First-principles data

Calculations on Ir<sub>3</sub>CuZn<sub>4</sub> (Fmmm, no. 69) with SevenNet-0 (machine-learned potential) yield a unit-cell volume of 444.3 Å³ and a number of formula units Z of 4.
Calculations on B<sub>3</sub>N<sub>2</sub>P (P3m1, no. 156) with DFT-r2SCAN yield a unit-cell volume of 46.43 Å³ and a number of atoms in the cell of 6.
With DFT-PBEsol, we obtain for In4GaAlN6 (P3m1) a unit-cell volume (12 atoms) of 167.2 Å³.
Calculations on CaZrNi<sub>4</sub> (F-43m, no. 216) with DFT-r2SCAN yield a unit-cell volume of 340.3 Å³ and a number of formula units Z of 4.
With DFT-r2SCAN, we obtain for LuNi<sub>2</sub>Si<sub>3</sub> (I4/mmm, no. 139) a unit-cell volume (24 atoms) of 348.2 Å³ and a volume per atom of 14.51 Å³.
Calculations on KMgSb (P4/nmm, no. 129) with PET-OMat-S (machine-learned potential) yield a unit-cell volume (6 atoms) of 195.7 Å³.
Calculations on La4RuIrAg2 (Pm) with DFT-HSE06 yield a unit-cell volume of 216.5 Å³ and a number of formula units Z of 1.
With DFT-PBE, we obtain for LuFeIn<sub>3</sub> (P4/mmm, no. 123) a unit-cell volume (Z = 3) of 318.2 Å³.
Calculations on Rb<sub>2</sub>GeO<sub>3</sub> (C2/c, no. 15) with r²SCAN+U yield a unit-cell volume (Z = 4) of 405.8 Å³ and a volume per atom of 16.91 Å³.
Calculations on Bi<sub>2</sub>S<sub>3</sub>O<sub>10</sub> (C2/c, no. 15) with DFT-r2SCAN yield a unit-cell volume of 832.0 Å³, a number of atoms in the cell of 60 and a volume per atom of 13.87 Å³.
Calculations on Sc<sub>2</sub>Se<sub>2</sub>Te (Immm, no. 71) with DFT-HSE06 yield a unit-cell volume of 269.7 Å³, a number of atoms in the cell of 10 and a volume per atom of 26.97 Å³.
Calculations on Hf<sub>5</sub>Pt<sub>2</sub>Cu<sub>3</sub>In<sub>3</sub>Sn<sub>2</sub> (R3m, no. 160) with r²SCAN+rVV10 yield a unit-cell volume (hexagonal axes, 45 atoms) of 902.7 Å³.
With DFT-HSE06, we obtain for Ca2IrNiO6 (I4/m) (remark: doubtful: the run may have ended in a false, metastable or unconverged electronic or spin state) a unit-cell volume of 220.0 Å³, a number of atoms in the cell of 20 and a volume per atom of 11.00 Å³.
With BEEF-vdW, we obtain for MgCu2 (Fd-3m) a unit-cell volume (24 atoms) of 360.7 Å³.
Calculations on BaSrHfSnO6 (F-43m) with DFT-r2SCAN yield a unit-cell volume (Z = 4) of 560.0 Å³.
With DFT-r2SCAN, we obtain for Pu<sub>4</sub>Fe<sub>3</sub>Al<sub>16</sub> (P4/mmm, no. 123) a unit-cell volume of 408.5 Å³, a number of formula units Z of 1 and a volume per atom of 17.76 Å³.
Calculations on rock-salt aluminium phosphide (Fm-3m, no. 225) with optB88-vdW yield a unit-cell volume (Z = 4) of 132.1 Å³.
With DFT-PBE, we obtain for trigonal magnesium arsenide a unit-cell volume (5 atoms) of 108.0 Å³.
With DFT-r2SCAN, we obtain for InMoO (P-3) a unit-cell volume of 1209 Å³ and a number of formula units Z of 24.
With DFT-r2SCAN, we obtain for Fe<sub>4</sub>Ga<sub>3</sub>Si (Im-3m, no. 229) a unit-cell volume (Z = 2) of 194.1 Å³.
Calculations on Li<sub>2</sub>MoRuAl<sub>4</sub> (P4/mmm, no. 123) with DFT-r2SCAN yield a unit-cell volume (Z = 1) of 112.0 Å³.
With PET-OMat-S (machine-learned potential), we obtain for CuAgAl<sub>2</sub>Br<sub>8</sub> (C2, no. 5) a unit-cell volume of 830.3 Å³ and a number of formula units Z of 2.
With BEEF-vdW, we obtain for RbKPb<sub>2</sub>S<sub>3</sub> (Cm, no. 8) a unit-cell volume of 493.5 Å³ and a number of atoms in the cell of 14.
Calculations on Er<sub>2</sub>Rh<sub>5</sub>Zn<sub>3</sub> (R-3m, no. 166) with DFT-r2SCAN yield a unit-cell volume (hexagonal axes, 30 atoms) of 463.8 Å³.